Computed values

NaAgGa<sub>2</sub>Se<sub>4</sub> (space group No. 121) by HSE12s -> calculated band gap 1.57 eV
Ho<sub>5</sub>Si<sub>3</sub>C (space group No. 193) by DFT-r2SCAN (remark: 4f levels left out) -> calculated band gap 0.00 eV
Sr<sub>4</sub>RhH<sub>7</sub> (space group No. 12) by DFT-HSE06 -> calculated band gap 0.00 eV
Mg<sub>5</sub>Zr<sub>3</sub> (space group No. 139), (001) plane strained biaxially by -1.5% by DFT-HSE06 -> calculated band gap 0.00 eV
Li2SiSe3 (space group Cc) by LC-ωPBE -> calculated band gap 8.43 eV
Ta<sub>4</sub>AlW<sub>5</sub> (space group No. 123), (001) plane strained biaxially by +0.5% by DFT-r2SCAN -> calculated band gap 0.00 eV
F5FeGa (space group C2/m, no. 12) by DFT-HSE06 -> calculated band gap 3.78 eV
V<sub>4</sub>SeS<sub>3</sub>Te<sub>4</sub> (space group No. 8) by HSE06+D3(BJ) -> calculated band gap 0.00 eV
Y3InTe6 (space group R3m) by r²SCAN-L -> calculated band gap 0.54 eV
pyrite iron(II) disulfide (space group No. 205), at 10 gigapascals by mTASK -> calculated band gap 1.12 eV
C<sub>12</sub>H<sub>11</sub>ClO<sub>4</sub>S (space group No. 2) by DFT-HSE06 -> calculated band gap 4.31 eV
Mg<sub>4</sub>Ga<sub>2</sub>N (space group No. 141) by DFT-HSE06 -> calculated band gap 0.00 eV